DFT results

Nb2O15P4 (P-1, #2) by r2SCAN+SOC → r2SCAN gap with the coupling 4.07 eV
KNa2P3O6N3H3·2H2O (P-1, #2) by r2SCAN+SOC → r2SCAN gap with the coupling 5.63 eV